First-principles data

| formula | space group | method | average Mg Bader charge [e] | average Hf Bader charge [e] | average Zr Bader charge [e] |
|---|---|---|---|---|---|
| intermetallic MgHf6Zr | Amm2, no. 38 | DFT-r2SCAN | 1.46 | -0.29 | 0.31 |